Task: estimate the BEEF-vdW result for cubic barium metatitanate.
Answer: unit-cell volume 65.65 Å³ and number of formula units Z 1

Task: estimate the r²SCAN result for rocksalt indium monophosphide.
Answer: unit cell volume 165.8 Å³ and number of formula units Z 4

Q: What does HSEsol give for orthorhombic Sc₈AsP₅S₂ (space group Immm)?
A: The unit cell volume is 579.5 Å³, the number of formula units Z is 2 and the volume per atom is 18.11 Å³.

Task: estimate the HSE result for tetragonal BiCuMg₃₀O₃₂ (space group P4/mmm).
Answer: unit cell volume (Z = 1) 616.3 Å³

Task: estimate the MACE-MPA-0 (machine-learned potential) result for tetragonal Fe₄RhCo₃ (space group P4/mmm).
Answer: unit cell volume (Z = 1) 97.75 Å³

Q: What does r²SCAN give for Mn5Ge (space group P-1)?
A: The volume of the conventional unit cell (6 atoms) is 85.80 Å³ and the volume per atom is 14.30 Å³.

Task: estimate the r2SCAN+rVV10 result for gamma-CuBr (space group F-43m).
Answer: unit cell volume (Z = 4) 177.3 Å³

Task: estimate the LDA result for Fe2CoPd3 (space group P2/m).
Answer: volume of the unit cell 75.72 Å³ and number of atoms in the cell 6

Q: What does r2SCAN+rVV10+SOC give for monoclinic Zr₂SnS₆ (space group C2/m)?
A: The cell volume (18 atoms) is 416.0 Å³ and the volume per atom is 23.11 Å³.

Task: estimate the PET-OMat-S (machine-learned potential) result for orthorhombic ordered ScP₀.₂₅Sb₀.₇₅ (space group Cmmm).
Answer: cell volume (16 atoms) 380.1 Å³

Q: What does MACE-MPA-0 (machine-learned potential) give for Ca4YScSe6 (space group C2/m)?
A: The volume of the unit cell (Z = 2) is 595.1 Å³.

Task: estimate the PET-OMat-S (machine-learned potential) result for orthorhombic CaLa₂AgAu₅ (space group Amm2).
Answer: cell volume V 438.3 Å³ and number of formula units Z 2